Computed values

Crystal  Space group  Theory  Remark  Result
tetragonal Bi2MnEu  No. 139  r2SCAN meta-GGA  -  unit-cell volume (16 atoms) 464.8 Å³
2H-SiC  No. 186  PET-MAD-S 1.6 (machine-learned potential)  -  cell volume V (4 atoms) 41.49 Å³
Zr10Ru3N6  I4/mmm  r2SCAN meta-GGA  -  volume of the unit cell (38 atoms) 543.4 Å³
monoclinic HgCd2MgSeTe3  No. 8  HSE06 hybrid DFT  -  conventional cell volume 533.2 Å³; number of formula units Z 2
tetragonal AlReWSi3  No. 99  r2SCAN meta-GGA  -  conventional cell volume 80.76 Å³; number of formula units Z 1
orthorhombic SnCu2BaTe4  No. 23  r²SCAN+rVV10  -  volume of the conventional unit cell (16 atoms) 519.2 Å³
tetragonal Be3Cu  No. 115  DFT (PBE)  -  cell volume V (12 atoms) 105.2 Å³
orthorhombic HfSiTe4  No. 36  PET-MAD-S 1.6 (machine-learned potential)  -  unit-cell volume (24 atoms) 723.4 Å³; volume per atom 30.14 Å³
monoclinic HgPb2Se2Te  No. 8  DFT (PBEsol)  -  unit cell volume 351.6 Å³; number of atoms in the cell 12
cubic Pb2SbTaO6  No. 225  PET-MAD-S 1.6 (machine-learned potential)  -  unit cell volume 588.6 Å³; number of atoms in the cell 40
cubic PtSb2  No. 225  SCAN  -  unit cell volume (12 atoms) 280.0 Å³; volume per atom 23.33 Å³
tetragonal B5PAs2Sb2  No. 119  PET-OMAD-S (machine-learned potential)  -  unit-cell volume 294.4 Å³; number of formula units Z 2; volume per atom 14.72 Å³
tetragonal AuCoCaGe2  No. 119  HSEsol  doubtful  unit-cell volume 184.0 Å³; number of atoms in the cell 10
tetragonal ZnMgSr2N  No. 123  PET-MAD-S 1.6 (machine-learned potential)  -  unit cell volume (Z = 1) 121.0 Å³
tetragonal ZnAu6Sc  No. 123  DFT (PBEsol)  -  cell volume 135.6 Å³; number of formula units Z 1
BaH(BH4)  P63mc  r2SCAN meta-GGA  -  unit-cell volume 151.9 Å³; number of formula units Z 2